DFT results

Q: What does r2SCAN+U give for trigonal RbNiRhF6 (P312, trigonal)?
A: The net magnetic moment μ is 0.22 μ_B/atom.

Q: What does r2SCAN+U give for orthorhombic KEuMnO3 (Cmcm, orthorhombic)?
A: The net magnetic moment μ is 0.00 μ_B/atom.